Formula; Symmetry; Case; Method; Remark; Result; measured
CsCrTiF6; C2; -; r²SCAN+U; -; "magnitude of e²qQ/h at the Ti site 20.7 MHz; highest NQR transition frequency for Ti 4.41 MHz"; -
Ta(PO4)2; Pnma; -; r2SCAN; -; magnetization 0.077 T; -
GeS2; P42/nmc; As on Ge's site; HSE06; -; "ε(1+/0) − Ev 1.27 eV; donor ionization energy (1+/0) 1.00 eV; acceptor ionization energy (0/1-) 1.40 eV; Ec − ε(0/1-) 0.87 eV"; -
orthorhombic PdS2; Pbca; -; revPBE; it relaxed far from the starting structure; formation energy -0.26 eV/atom; formation enthalpy = -19.4 kcal/mol (298 K)
Sr6Ca2Co3Fe5O24; P2; -; r²SCAN+U; -; "nearest-neighbour bond length d(Co–O) 1.77 angstrom; nearest-neighbour bond length d(Fe–O) 1.85 angstrom; nearest-neighbour bond length d(Ca–O) 2.51 angstrom; nearest-neighbour bond length d(Sr–O) 2.58 angstrom"; -
Ba2NpS6; P42/nmc; -; r²SCAN+rVV10 shifted to the HSE06 gap; -; "calculated absorption onset energy minus bandgap 0.24 eV; optical absorption edge at 10 μm⁻¹ (direct transitions only) 2.35 eV; α at 589 nm (direct transitions only) 0.00 per μm; ideal PCE at 0.5 μm absorber thickness (direct transitions only) 14.9 %"; -
ordered Bi2Te1.5Se1.5; Cm; -; r²SCAN+rVV10; -; B0 30 GPa; -
Sc2Te; C2/m; -; r²SCAN+rVV10; -; bandgap calculated with spin–orbit coupling (SOC) 0.00 eV; -
La8RhAl2; Immm; -; r2SCAN; -; "3p-projected electron count per Al site in the occupied bands 2.0; centroid of the occupied Al 3p PDOS (EF = 0) -1.34 eV"; -
ordered Ba0.5Ca1.5Ge; Pmc21; -; r2SCAN; -; formation energy -0.70 eV/atom; -
Sc2NiPt3; Cmmm; -; r2SCAN; -; "bare conduction-electron plasma energy Ep 4.26 eV; minimum unscreened ħω_p over polarizations 3.72 eV; lowest plasmon energy 12.21 eV; solar absorptance of an opaque sample 43 %; visible light transmittance of a 10 nm film 17 %; hyperbolic bandwidth 0.00 eV"; -
Ca2Ge7O16; P-4b2; for T = 600 K; r2SCAN; -; "wavenumber below which modes carry 50% of the heat in a polycrystal with 100 nm grains 88 1/cm; wavenumber below which modes carry 90% of the heat in a polycrystal with 100 nm grains 332 1/cm"; -
K2CoSe2; Ibam; -; r²SCAN+rVV10; -; "avg. Bader vol. (K) 22.5 Å^3; avg. Bader vol. (Co) 13.5 Å^3; avg. Bader vol. (Se) 41.2 Å^3"; -
GaTi36O18; P3m1; -; r2SCAN; -; calculated energy gap 0.00 eV; -
alpha-NaMnO2; C2/m; for T = 600 K; r²SCAN+U; -; "lattice contribution to the thermal conductivity parallel to a 3.6 W/m·K; lattice thermal conductivity along the b axis 13 W/m·K; κ_lat (c axis) 2.9 W/m·K"; -
HfZr2Pt4As4; Pm; -; r2SCAN; -; formation energy -0.91 eV/atom; -
CoIrCl6; P1; -; HSE06; -; "largest magnitude of the magnetisation integrated over one Co-centred atomic sphere 2.66 μB; largest magnitude of the magnetisation integrated over one Ir-centred atomic sphere 0.57 μB"; -
TiCr5; C2/m; -; r2SCAN; -; atomic volume 12.0 A^3/atom; -
Pd3Au; Imm2; -; r2SCAN; -; "average Bader charge of Pd 0.04 e; average Bader charge of Au -0.11 e"; -
ScMgRhIr; F-43m; -; r2SCAN; -; atomic volume 15.6 A^3/atom; -
wurtzite AlSb; P63mc; -; r²SCAN+rVV10 and r²SCAN; -; "dimensionless Fröhlich hole–phonon coupling constant 0.138; hole polaron binding energy 5.8 meV; polaron-renormalized hole effective mass 0.56 m_0; average LO phonon energy 42 meV"; -
glassy Se57Ge31Sb12; -; -; r2SCAN; a learned potential made the glass; dielectric constant κ (static) 17.0; -
Bi2CoO3(SO4); Pbcm; (010) surface plane, BiO-terminated, with 2 O beneath; r²SCAN+U+rVV10; -; "position of filled surface states above the valence band edge 0.44 eV; energy separation of unfilled surface states below the conduction-band bottom 0.45 eV; mean tensile surface stress (τ11 + τ22)/2 -0.5 N/m"; -
LaMgZn2; Fm-3m; (110) surface, ending in LaMgZn2 over LaMgZn2; r2SCAN; -; work function 3.58 eV; -